Calculated properties

compound	symmetry	theory	result
Co2NiAl3	P4/mmm	DFT-PBEsol	unit cell volume (Z = 1) 68.50 Å³
zinc-blende BeSe	F-43m	DFT (LDA)	unit cell volume 131.7 Å³; number of atoms in the cell 8
TlScSe2	I4/mcm	PET-OMAD-S (machine-learned potential)	unit cell volume 426.8 Å³; number of formula units Z 4
GaSb-I	-	DFT-PBE	unit cell volume 240.0 Å³; number of formula units Z 4; volume per atom 30.00 Å³